First-principles data

- CoPt2Pd2 (space group No. 107), cell parameters taken from CoPt2Ni2: mBEEF magnetic moment 0.55 μB per atom
- K2CuCoH6, film, in (11-20) orientation,, ca. 11 Å thick, in the ordered crystal's own setting, outermost H sites occupied by Cl: HISS calculated lowest direct band-gap energy E_dir 2.250 eV
- TiAl3 (space group P4/mmm): r²SCAN a 2.782 angstrom, unit cell dimension c 8.341 angstrom, mass density 3.313 g/cm3, average distance from each atom to its closest neighbor 2.782 angstrom [lab value: TiAl3 (I4/mmm): density 3.36 g/cm³]
- Ga2GeSiSe2 (space group No. 160): r2SCAN+rVV10 mean atomic volume 23.6 A^3/atom